According to r²SCAN, MgZn₂O₃ (Imm2) (temperature: 300) has a max. principal κ_L (300 K, BTE, r2SCAN) of 38.97 W/m·K, an average LTC at room temperature excluding isotope scattering, from r2SCAN Boltzmann transport calculations of 36.74 W/m·K, a r2SCAN BTE 4ph share of heat-carrying phonon scattering at room temperature of 7.0 %, a cutoff MFP giving half of the total lattice thermal conductivity at room temperature by the BTE with the r2SCAN meta-GGA of 124.3 nm, a lattice thermal conductivity along the a axis at room temperature from the Boltzmann transport equation with r2SCAN of 38.97 W/m·K and a lattice thermal conductivity along the b axis at room temperature (BTE, r2SCAN) of 30.16 W/m·K.

According to r2SCAN+rVV10, PtSe₂F (P-1) has an effective mass of electrons in the layer plane of 0.32 m_0, an electron density-of-states effective mass of 0.55 m_0, a N_c at room temperature of 1e+19 per cm³, a splitting between the lowest and second-lowest conduction bands of 1.32 eV, a m_h of 0.56 m_0 and an in-plane m_h* of 0.45 m_0.

According to PBEsol, PdIrGeSi (P4mm) has a wavenumber of the lowest-lying optical phonon at the Brillouin zone centre (negative if imaginary) of -36.15 cm⁻¹.

At the r2SCAN+rVV10 level, 4H-tin disulfide (evaluated at temperature T = 600 K) shows a phonon frequency below which 50% of the heat is carried for a grain size of 100 nm of 67 cm⁻¹ and a phonon frequency below which 90% of the heat is carried for a grain size of 100 nm of 150 cm⁻¹.